| compound | space group | theory | result |
|---|---|---|---|
| VZrB4 | P6/mmm, no. 191 | r2SCAN+SOC | volume of the conventional unit cell 53.93 Å³; number of formula units Z 1; volume per atom 8.988 Å³ |
| LaI2 | Fm-3m, no. 225 | GGA-PBEsol | unit cell volume 453.8 Å³; number of formula units Z 4; volume per atom 37.82 Å³ |
| CrTi7CN3 | C2, no. 5 | GFN1-xTB (tight binding) | unit cell volume 269.8 Å³; number of formula units Z 2 |
| Ru3CoMn2Ca3P6 | F222, no. 22 | PET-OMat-S (machine-learned potential) | unit cell volume 935.8 Å³; number of formula units Z 4 |
| CuNb2Si2 | Immm, no. 71 | r²SCAN | cell volume V (Z = 2) 145.0 Å³ |
| Zr2HfSiC4 | P3m1, no. 156 | GGA-PBEsol | unit cell volume (8 atoms) 116.4 Å³; volume per atom 14.55 Å³ |
| Os2YP2 | I4/mmm, no. 139 | optB88-vdW | volume of the conventional unit cell (Z = 2) 161.8 Å³; volume per atom 16.18 Å³ |
| KClF | I4/mmm | r²SCAN | unit cell volume (12 atoms) 262.0 Å³ |
| AuAgPt2W2 | Imma, no. 74 | EAM (force field) | cell volume V 392.5 Å³; number of formula units Z 4; volume per atom 16.35 Å³ |
| AlAgSc | P-6m2, no. 187 | GGA-PBEsol | volume of the conventional unit cell 55.00 Å³; number of atoms in the cell 3 |
| Pt2Sr2Sb3As | Amm2, no. 38 | PET-OMat-S (machine-learned potential) | conventional cell volume 419.3 Å³; number of formula units Z 2 |
| NaLiV2Se4 | C2/m | r²SCAN | unit cell volume (16 atoms) 287.4 Å³; volume per atom 17.96 Å³ |